{"formula": "monoclinic Ce(AsO4)Br", "sg": "No. 12", "xc": "r²SCAN", "electron mass (at 4° from c) [m_e]": 43}
{"formula": "tetragonal Rb6Al3H4F11", "sg": "No. 111", "xc": "r²SCAN", "density [g/cm³]": 2.80, "energy above competing phases [meV/atom]": 21, "cohesive energy [eV/atom]": 4.07}
{"formula": "tetragonal MgMoPt2", "sg": "No. 123", "xc": "r²SCAN", "states at Fermi level with spin-orbit coupling [per eV per atom]": 0.49}
{"formula": "Bi/In2AsP(001) interface", "xc": "r²SCAN with HSE06 band edges", "remark": "this method failed a lab check: a barrier's change between two contacts on one III–V crystal; this method failed a lab check: a barrier's change between two nitrides or other such compounds on Si or Ge", "hole barrier [eV]": 0.62}
{"formula": "Ta7Mo", "sg": "Cmmm", "xc": "r²SCAN", "field gradient Vzz (Mo) [×10²¹ V/m²]": -0.62, "field gradient's asymmetry (Mo)": 0.45, "quadrupole coupling size (Mo) [MHz]": 0.331, "highest NQR line (Mo) [MHz]": 0.096}
{"formula": "rhombohedral Ba2SrB6O12", "sg": "No. 167", "xc": "r²SCAN", "highest polar longitudinal frequency [cm-1]": 1516}
{"formula": "Mg3Zn2S5", "sg": "C2/m", "xc": "GGA-PBEsol", "remark": "without LO-TO splitting", "highest zone-center phonon [cm⁻¹]": 313}
{"formula": "monoclinic (H3O)2SiF6·2H2O", "sg": "No. 14", "xc": "HSE", "calculated least direct gap [eV]": 8.79, "calculated band gap with spin-orbit coupling [eV]": 8.78}
{"formula": "trigonal Li3CeBi2", "sg": "No. 164", "case": "biaxially strained by -1.5% in the (10-10) plane", "xc": "r²SCAN", "lowest optical phonon at the zone centre (negative if imaginary) [cm⁻¹]": 65.08}
{"formula": "monoclinic ordered Ba0.5Sr0.5ZrSe0.5S2.5", "sg": "No. 11", "xc": "r²SCANh", "volume [Å³ per atom]": 24.5}
{"formula": "monoclinic La3Cu4Ga2", "sg": "No. 12", "xc": "r²SCAN", "width of hyperbolic range [eV]": 0.00, "mean interband ε2 from 800 to 2500 nm": 45}
{"formula": "monolayer HfSe2 stacked on monolayer PtSeTe", "xc": "HSE06 with r²SCAN's spin-orbit shift", "remark": "unreliable, as it has next to no gap", "calculated lower sheet's gap [eV]": 1.13, "calculated upper sheet's gap [eV]": 1.13}
{"formula": "monoclinic NiGe", "sg": "No. 12", "case": "+1.5% biaxial (001) strain at constant perpendicular cell length", "xc": "BEEF-vdW", "density of states within about 0.2 eV of the Fermi level [states/eV per atom]": 0.417}
{"formula": "amorphous Se0.39Ge0.25Sb0.2Te0.16", "xc": "r²SCAN with HSE06's shift", "remark": "a learned potential made the glass", "refractive index at 1550 nm": 3.763}
{"formula": "monoclinic KB15N15(N3)", "sg": "No. 6", "xc": "r²SCAN+rVV10", "density [g/cm³]": 2.19, "energy above competing phases [meV/atom]": 21, "cohesive energy [eV/atom]": 6.60}
{"formula": "monoclinic CrBrCl2", "sg": "No. 12", "xc": "r²SCAN+U+rVV10", "hole mass (at 5° from [10−1]) [m_e]": 2.7, "hole mass (along b) [m_e]": 3.1, "hole mass (at 4° from [101]) [m_e]": 3.6}